Calculated properties

According to r2SCAN+rVV10, Na6InBr8 (Fm-3m, no. 225) has an electric field gradient (EFG) V_zz at sodium nuclei of -0.019 ×10²¹ V/m², an asymmetry parameter η of the Na EFG tensor of 0.87, an unsigned quadrupole coupling constant (QCC) of Na of 0.048 MHz, a frequency of the uppermost Na NQR line of 0.027 MHz, an electric field gradient (EFG) V_zz at indium nuclei of 0.034 ×10²¹ V/m² and an asymmetry parameter η of the In EFG tensor of 0.00.
According to HSE06, CuCrP2Se6(001) surface (C2, no. 5) (top layer 3 Se, then P, from the bulk band edges) has a valence band maximum below the vacuum level of 5.61 eV.
According to r2SCAN, ScNi3Al2 (P6/mmm) has a PDOS(E_F) of scandium 3d orbitals per eV per atom of Sc of 0.55, a PDOS(E_F) of nickel 3d orbitals per eV per atom of Ni of 0.38 and a PDOS(E_F) of aluminum 3p orbitals per eV per atom of Al of 0.30.
At the r2SCAN level, melilite-type Pr2Be2GeO7 shows a stiffness coefficient c11 of 274 GPa, a stiffness coefficient c12 of 116 GPa, a stiffness coefficient c13 of 96.5 GPa, a stiffness coefficient c33 of 249 GPa, a stiffness coefficient c44 of 78.1 GPa and a stiffness coefficient c66 of 89.8 GPa.
At the r2SCAN + spin-orbit coupling level, PbZnMnF6 (P-31c, no. 163) shows a spin magnetization μ₀M of 0.43 T.
According to DD-RSH-CAM, V on Cu's site in La3CuSiS7 (P63) (remark: further charges may be stable) has a transition level ε(2+/+) measured down from the CBM of 1.83 eV.
According to r2SCAN + spin-orbit coupling, electrons in chalcopyrite MgSnAs2 (I-42d) has a Seebeck coefficient at 600 K and a carrier concentration of 1e+18 cm⁻³ of -294 μV K⁻¹, a Seebeck coefficient at 600 K and a carrier concentration of 1e+19 cm⁻³ of -128 μV K⁻¹ and a Seebeck coefficient at 600 K and a carrier concentration of 1e+20 cm⁻³ of -81 μV K⁻¹.
At the r2SCAN level, RbNdW2O8 (C2/c, no. 15) shows a specific heat at constant volume at 298 K of 0.313 J/(g K).
At the PBE0 level, the Mg–Li complex (Mg_{Al}–Li_{Al}) in wurtzite AlN (P63mc, no. 186) shows an association energy (Li_{Al}⁺ + Mg_{Al}⁰ → (Li_{Al}-Mg_{Al})⁺, energy cost of separating the pair) of 0.35 eV, an association energy (Li_{Al}⁰ + Mg_{Al}⁰ → (Li_{Al}-Mg_{Al})⁰, energy cost of separating the pair) of 0.48 eV, an association energy (Li_{Al}⁰ + Mg_{Al}⁻ → (Li_{Al}-Mg_{Al})⁻, energy cost of separating the pair) of 0.23 eV, an association energy (Li_{Al}⁻ + Mg_{Al}⁻ → (Li_{Al}-Mg_{Al})²⁻, energy cost of separating the pair) of -0.27 eV and an association energy (Li_{Al}²⁻ + Mg_{Al}⁻ → (Li_{Al}-Mg_{Al})³⁻, energy cost of separating the pair) of -1.18 eV.
At the r2SCAN+U level, K2NiO2 (I4/mmm) (at 300 K) shows a frequency at which the normalised accumulated lattice thermal conductivity for 100 nm crystallites reaches 50% of 75 cm⁻¹ and a frequency at which the normalised accumulated lattice thermal conductivity for 100 nm crystallites reaches 90% of 129 cm⁻¹.
According to r2SCAN, RhPt (I41/amd, no. 141) has a (ρλ)_max (worst transport axis) of 4.70 ×10⁻¹⁶ Ω m².
According to r2SCAN, LiMnNiGe(111) surface (F-43m, no. 216) has a surface energy per unit area of 1.21 J/m^2.
According to r2SCAN, ErMoB3 (P21/m, no. 11) has a PDOS(E_F) of erbium 5d orbitals per eV per atom of Er of 0.26, a PDOS(E_F) of molybdenum 4d orbitals per eV per atom of Mo of 0.51 and a PDOS(E_F) of boron 2p orbitals per eV per atom of B of 0.069.
According to r2SCAN+rVV10, P2Se7 (P21/c) has a mean atoms-in-molecules (AIM) charge on P of 0.48 e and a mean atoms-in-molecules (AIM) charge on Se of -0.14 e.
At the r2SCAN+U level, LiMn(AsO4)(CO3) (P21, no. 4) shows an unsigned quadrupole coupling constant (QCC) of Mn of 7.04 MHz, a frequency of the uppermost Mn NQR line of 2.06 MHz, an electric field gradient (EFG) V_zz at carbon nuclei of 2.63 ×10²¹ V/m², an asymmetry parameter η of the C EFG tensor of 0.69, an electric field gradient (EFG) V_zz at arsenic nuclei of -2.46 ×10²¹ V/m² and an asymmetry parameter η of the As EFG tensor of 0.62.
According to r2SCAN+rVV10, K2VSe2S (P-1, no. 2) has an unsigned quadrupole coupling constant (QCC) of S of 3.44 MHz and a frequency of the uppermost S NQR line of 1.74 MHz.